Cs5AsSe4Cl2 in Amm2 by r2SCAN+rVV10 -> electron density of states mass 2.4 m_e, effective density of conduction states at 300 K 9.6e+19 per cm³, distance to the next conduction band 1.81 eV, hole mass 3.7 m_e, hole density of states mass 4.2 m_e, effective density of valence states at 300 K 2.1e+20 per cm³
ScBaRbSi3O9 in P21/c, Sr_{Rb} center by r2SCAN with HSE06 band edges (remark: further charges may be stable) -> zero phonon line (hole capture at charge 0) 5.33 eV, relaxation energy (hole capture at charge 0) 0.86 eV, mean phonon energy (hole capture at charge 0) 64 meV, lower bound on the Huang Rhys factor (hole capture at charge 0) 13.3, classical barrier to nonradiative capture (hole capture at charge 0) 5.86 eV, emission peak if radiative (hole capture at charge 0) 4.48 eV